First-principles data

Crystal  Space group  Theory  Result
KZnPuS₃  Cmcm, #63  r2SCAN+rVV10  electron effective mass along c 2.0 m_e; electron effective mass me* along the a direction 4.9 m_e
K3VO2S2  P21/c  r²SCAN  me* along b 1.9 m_e; me* at 5° from the ab-plane normal 4.1 m_e; effective mass of electrons at an angle of 5° to the crystallographic a axis 8.5 m_e
C16H12N2O8Zn  Fdd2  r2SCAN+rVV10  electron effective mass along c 4.8 m_e; electron effective mass me* along the a direction 7.0 m_e; me* along b 41 m_e
Li3AlMo2O6(AsO4)2  P-1  r²SCAN  me* at 23° from [11̄1] 3.0 m_e; effective electron mass at 27° to the a* axis 5.3 m_e; me* at 10° from [11̄1̄] 8.8 m_e
NaNiPdO4  Imma  r2SCAN+U  electron effective mass me* along the a direction 1.4 m_e; me* along b 5.1 m_e; electron effective mass along c 9.7 m_e
CaYPuO6  P-31c  r²SCAN  electron effective mass in the ab plane 16 m_e; electron effective mass along c 35 m_e
Si₂BAs  I4̄2d, #122  r²SCAN  electron effective mass in the ab plane 0.21 m_e; electron effective mass along c 4.0 m_e
CsTi₂Cl₇  P2/c, #13  r2SCAN+U+rVV10  me* at 8° from the ab-plane normal 4.7 m_e; effective mass of electrons at an angle of 8° to the crystallographic a axis 25 m_e; me* along b 32 m_e
NaBa2Al2H11  I4/mmm  r²SCAN  electron effective mass in the ab plane 0.49 m_e; electron effective mass along c 0.94 m_e
NaOsH2Br8  C2/m  r2SCAN+rVV10  me* along b 1.3 m_e; electron effective mass me* along the a direction 3.5 m_e
GaVBr₄  C2/m, #12  r2SCAN+U+rVV10  me* along b 0.96 m_e; electron effective mass me* along the a direction 1.6 m_e
C2H8NBr  P21/m  r2SCAN+rVV10  me* along b 0.55 m_e; effective mass of electrons at an angle of 21° to the crystallographic a axis 0.71 m_e; me* at 6° from [101] 1.6 m_e
Sr₂(C₂HO₄)₂(C₂O₄)·2H₂O  P2₁/c, #14  r2SCAN+rVV10  me* at 4° from [101̄] 1.6 m_e; me* at 19° from [101] 4.8 m_e
Mg₁₄ZnCrO₁₆  Pmmm, #47  r2SCAN+U  electron effective mass me* along the a direction 0.63 m_e; electron effective mass along c 2.1 m_e; me* along b 18 m_e
hexagonal Y₂O₂S  P3̄m1, #164  r²SCAN  electron effective mass in the ab plane 0.64 m_e; electron effective mass along c 0.87 m_e
C12H15NO5S  P21  r2SCAN+rVV10  me* along b 4.3 m_e; electron effective mass me* along the a direction 5.0 m_e